DFT results

Compound & Space group & Method & Result \\
\hline
Rb4SrU3O12 & Im-3m & r2SCAN shifted to the HSE06 gap & E_onset (direct absorption, α = 10/μm) 4.26 eV; direct absorption coefficient at 589 nm 0.00 per μm; maximum theoretical PV efficiency for a 0.5-micrometer-thick absorber (direct absorption only) 0.0 % \\
CsK₂ZrCl₈ (cesium potassium zirconium chloride) & P2/m & r2SCAN+rVV10 shifted to the HSE06 gap & E_onset (direct absorption, α = 10/μm) 1.62 eV; maximum theoretical PV efficiency for a 0.5-micrometer-thick absorber (direct absorption only) 28.7 % \\
EuCrGeO₅ & Pbam & r2SCAN+U shifted to the HSE06 gap & E_onset (direct absorption, α = 10/μm) 1.83 eV; direct absorption coefficient at 589 nm 42 per μm; maximum theoretical PV efficiency for a 0.5-micrometer-thick absorber (direct absorption only) 25.7 % \\
FrY₃F₁₀ (francium yttrium fluoride) & Fm3̄m & r2SCAN shifted to the HSE06 gap + SOC & E_onset (direct absorption, α = 10/μm) 9.96 eV; direct absorption coefficient at 589 nm 0.00 per μm; maximum theoretical PV efficiency for a 0.5-micrometer-thick absorber (direct absorption only) 0.0 % \\
NaBa₄Am₃O₁₂ (sodium barium americium oxide) & Im3̄m & r2SCAN shifted to the HSE06 gap & E_onset (direct absorption, α = 10/μm) 4.56 eV; direct absorption coefficient at 589 nm 0.00 per μm; maximum theoretical PV efficiency for a 0.5-micrometer-thick absorber (direct absorption only) 1.6 % \\
RbSrIrH₆ (rubidium strontium iridium hydride) & F4̄3m & r2SCAN shifted to the HSE06 gap + SOC & E_onset (direct absorption, α = 10/μm) 5.39 eV; direct absorption coefficient at 589 nm 0.00 per μm; maximum theoretical PV efficiency for a 0.5-micrometer-thick absorber (direct absorption only) 0.0 % \\
CsTiSe₂S & P1̄ & r2SCAN+rVV10 shifted to the HSE06 gap & E_onset (direct absorption, α = 10/μm) 2.14 eV \\
Li6PbI8 & Fm-3m & r2SCAN+rVV10 shifted to the HSE06 gap & E_onset (direct absorption, α = 10/μm) 4.15 eV; direct absorption coefficient at 589 nm 0.00 per μm; maximum theoretical PV efficiency for a 0.5-micrometer-thick absorber (direct absorption only) 0.0 % \\